Zr-Ti-In compound Zr$_9$TiIn$_2$ (P4/mmm, #123) by r2SCAN meta-GGA → electron occupation of the 5p subshell per indium atom 2.5, occupied In 5p band centre relative to E$_F$ -2.32 eV
AlAs (100) (F$\bar{4}$3m)/SnF$_4$ (001) (I4/mmm) heterojunction by r2SCAN+rVV10 with HSE06 band edges → valence-band offset (AlAs minus SnF$_4$) 4.20 eV, conduction-band offset (AlAs minus SnF$_4$) 0.64 eV